{"compound": "Sn2GeO6", "space_group": "P21/c, no. 14", "method": "hybrid DFT (HSE06)", "conventional cell volume (18 atoms) [Å³]": 198.9}
{"compound": "BiPoF", "space_group": "R3m, no. 160", "method": "r²SCAN+rVV10", "conventional cell volume (hexagonal axes) [Å³]": 270.7, "number of formula units Z": 3, "volume per atom [Å³]": 30.08}
{"compound": "ordered Na0.5Li0.5MnTe2", "space_group": "Pm, no. 6", "method": "MACE-MPA-0 (machine-learned potential)", "conventional cell volume (8 atoms) [Å³]": 241.1, "volume per atom [Å³]": 30.13}
{"compound": "ordered AgGaSe1.5S0.5", "space_group": "C2, no. 5", "method": "DFT-PBEsol", "conventional cell volume (16 atoms) [Å³]": 375.4}
{"compound": "CsAlSi", "space_group": "P4/nmm", "method": "r²SCAN+rVV10", "conventional cell volume [Å³]": 167.9, "number of formula units Z": 2}
{"compound": "Rb2BaThS4", "space_group": "P2/m, no. 10", "method": "DFT (r2SCAN)", "conventional cell volume (8 atoms) [Å³]": 258.8}
{"compound": "HfSnS4", "space_group": "C2/m", "method": "r²SCAN+D3(BJ)", "conventional cell volume [Å³]": 275.8, "number of atoms in the cell": 12}
{"compound": "LiH", "space_group": "P63/mmc", "method": "DFT-PBE", "conventional cell volume [Å³]": 37.37, "number of atoms in the cell": 4}
{"compound": "InGaN2", "space_group": "P-4m2, no. 115", "method": "PET-MAD-S 1.6 (machine-learned potential)", "conventional cell volume [Å³]": 53.45, "number of formula units Z": 1}
{"compound": "Li3B7O12", "space_group": "P-1, no. 2", "method": "DFT (r2SCAN)", "conventional cell volume (Z = 2) [Å³]": 412.3, "volume per atom [Å³]": 9.370}
{"compound": "In3Sn2GeSb3", "space_group": "R3, no. 146", "method": "SevenNet-l3i5 (machine-learned potential)", "conventional cell volume (hexagonal axes) [Å³]": 801.4, "number of formula units Z": 3}
{"compound": "HgWO4", "space_group": "C2/c, no. 15", "method": "DFT (r2SCAN)", "conventional cell volume [Å³]": 328.1, "number of formula units Z": 4}
{"compound": "WTiMoS6", "space_group": "P3m1", "method": "rVV10", "conventional cell volume [Å³]": 168.9, "number of formula units Z": 1}
{"compound": "La3Ni2Sn3", "space_group": "Cmcm, no. 63", "method": "DFT-PBEsol", "conventional cell volume (32 atoms) [Å³]": 772.2}
{"compound": "KLaRu2O6", "space_group": "Amm2", "method": "DFT-PBEsol", "conventional cell volume (Z = 2) [Å³]": 240.0}
{"compound": "Ba2BiNbO6", "space_group": "P4/mmm, no. 123", "method": "WC", "conventional cell volume (Z = 1) [Å³]": 158.2}